Computed values

AgTa2Te4 (C2/m); DFT-r2SCAN; unit-cell volume (Z = 2): 359.2 Å³
Ca4SiI2Br2 (P-42m); PET-OMAD-S (machine-learned potential); unit-cell volume: 338.5 Å³; number of formula units Z: 1; volume per atom: 37.61 Å³